First-principles data

AFQMC on cohesion (against r²SCAN+rVV10) gives Janus SnSeS [P3m1] a correction by AFQMC to the cohesive energy of -0.08 eV per atom.
r²SCAN+U gives RbNa7Co2O6 [C2/m] a mean on site force constant (Rb) of 29 N/m, a mean on site force constant (Na) of 68 N/m, a mean on site force constant (Co) of 225 N/m and a mean on site force constant (O) of 140 N/m.
PET-OMAD-S (machine-learned potential) predicts that TaNb<sub>2</sub>Cu<sub>6</sub>In<sub>3</sub> [Cmmm] (remark: without LO-TO splitting) has a top optical phonon of 209 cm⁻¹.
EAM (force field) gives AuNi3 [Pm-3m] a shear modulus (Hill average) of 49.67 GPa, a Young's modulus (Hill average) of 133.8 GPa, an elastic constant C11 of 182.9 GPa, an elastic constant C12 of 127.2 GPa, an elastic constant C44 of 73.12 GPa and a Poisson's ratio (Hill average) of 0.347.
DFT-LDA predicts that C<sub>6</sub>H<sub>6</sub>Br<sub>2</sub>N<sub>2</sub>O [P-1] (remark: doubtful: it includes the strain energy of another functional's geometry) has an energy of formation of -0.32 eV per atom.
HSE gives the neutral Na vacancy in NaLuRuH<sub>6</sub> [F-43m] (36-atom cell, from the pure elements) (remark: doubtful: it includes the strain energy of another functional's geometry) a defect formation energy of 4.02 eV.
GW (G0W0@r²SCAN) predicts that MgCrO<sub>4</sub> [Cmcm] has a calculated least direct gap of 4.89 eV, a quasiparticle weight at valence top of 0.73 and a quasiparticle weight at conduction bottom of 0.74.
r²SCAN gives CrMn<sub>2</sub>Ir [P4/mmm] an energy of formation of -0.34 eV per atom.
r²SCAN predicts that Hf4TiZn [P4/mmm] has a volume of 20.3 Å³ per atom.
vdW-DF-cx gives YNi<sub>2</sub>SiP [I4mm] a bulk modulus of 156 GPa.
r²SCAN+U gives the (010) surface of BiMnO(AsO4) [P-1] (ending in half a plane of O over half a plane of Bi, half a plane of Bi, half a plane of O and O) a moment within spheres of topmost atoms (Mn) of 4.12 μB.
r²SCAN+U gives NiAl3O4(OH)4 [Pmn21] a density of 3.79 g/cm³ and an energy above competing phases of 22 meV/atom.
r²SCAN gives PaIrAl [P-62m] a resistivity times mean free path along worst axis of 48.3 ×10⁻¹⁶ Ω m².
r²SCAN+U gives HfV<sub>2</sub>F<sub>8</sub> [C2/m] a rms displacement along one axis at 0 K (Hf) of 0.032 Å, a rms displacement along one axis at 0 K (V) of 0.042 Å and a rms displacement along one axis at 0 K (F) of 0.065 Å.
r²SCAN+rVV10 with HSE06 band edges gives the chalcopyrite AgInTe<sub>2</sub>(001)/cubic CdTe(100) heterojunction, fit 2 a valence offset (film less substrate) of 0.353 eV and a conduction offset (film less substrate) of -0.141 eV.
r²SCAN+rVV10 predicts that KPt<sub>2</sub>Te<sub>3</sub> [R-3m] has a mean Bader charge (K) of 0.81 e, a mean Bader charge (Pt) of -0.48 e and a mean Bader charge (Te) of 0.05 e.